Au2BrI (space group P4_2cm) by LDA -> formation energy -0.23 eV/atom
Cu5FeS4 (space group Pm) by r2SCAN -> largest spin moment within a sphere 3.34 μB
Cu3Fe4(PO4)6 (space group P-1) by r2SCAN+U -> nearest neighbours (P–O) 1.50 Å, nearest neighbours (Fe–O) 1.85 Å, nearest neighbours (Cu–O) 1.88 Å
Yb2RuH6 (space group Fm-3m), at 300 kelvin by r2SCAN -> isochoric heat capacity 2.07 MJ/(m³ K), heat capacity weighted anharmonic linewidth percent of frequency 2.9
LaTiTaIr2 (space group I-4m2) by r2SCAN -> electrons per atom (filled shells, Ta 5d) 3.9, band centre from the Fermi level (filled shells, Ta 5d) -2.78 eV, electrons per atom (filled shells, Ir 5d) 7.9, band centre from the Fermi level (filled shells, Ir 5d) -3.48 eV
CaK2Se2 (space group P-3m1) by PBEsol -> electron effective mass 0.25 m_e
ErW(CN)8·4H2O (space group P4/nmm) by HSE06 (remark: 4f moments left out) -> sizes of the largest moments within atomic spheres (W) 0.40 μB
Be4SeTe3 (space group P-4m2), at 2 gigapascals by PBEsol -> lowest optical phonon at the zone centre (negative if imaginary) 76.12 cm⁻¹, mean lattice thermal conductivity at 300 K 50.59 W/(m K), lattice thermal conductivity across the c axis at 300 K 55.23 W/(m K), lattice thermal conductivity along the c axis at 300 K 41.29 W/(m K), mean lattice thermal conductivity at 300 K with a single isotope of each element 76.28 W/(m K)